First-principles data

LaRhZn [C2/m]; DFT-r2SCAN; bare conduction-electron plasma energy E<sub>p</sub> 4.17 eV; lowest principal unscreened plasma frequency 3.54 eV; energy of the lowest plasmon mode 11.61 eV; −ε′/ε″ (633 nm) 0.02; percentage of solar radiation absorbed by an opaque slab 44 %; T<sub>vis</sub> of a 10 nm film 26 %